Q: What does DFT (r2SCAN) give for ScAlN2 (Pna21)?
A: The maximum thickness-mode coupling k_t² for longitudinal bulk acoustic waves is 29.3 %, the d_33,max is 47.5 pC/N, the maximum longitudinal piezoelectric stress coefficient is 3.03 C/m², the maximum effective transverse piezoelectric coefficient e31,f is 3.58 C/m², the maximum longitudinal piezoelectric voltage coefficient is 154.0 mV m/N and the highest thin-film figure of merit for energy harvesting (e31,f²/ε) is 66.2 GPa.

Task: estimate the r2SCAN+rVV10 result for BeTe (F-43m).
Answer: maximum thickness-mode coupling k_t² for longitudinal bulk acoustic waves 0.7 %, d_33,max 2.43 pC/N, maximum longitudinal piezoelectric stress coefficient 0.26 C/m², maximum effective transverse piezoelectric coefficient e31,f 0.22 C/m², maximum longitudinal piezoelectric voltage coefficient 33.3 mV m/N and highest thin-film figure of merit for energy harvesting (e31,f²/ε) 0.7 GPa